First-principles data

Crystal	Space group	Method	Remark	Formation energy from the elements [eV per atom]
Ru2Cu	P-6m2	rSCAN	doubtful: it includes the strain energy of another functional's geometry	0.18
MgAgInSe2S	Cm	DFT-r2SCAN	-	-0.85